With r2SCAN and r2SCAN+rVV10, we obtain for Bi3AsS6 in Cmc21 a highest polar longitudinal frequency of 359 cm-1.
With r2SCAN+U and HSE06, we obtain for ZnCr2O4 in Fd-3m a highest polar longitudinal frequency of 716 cm-1.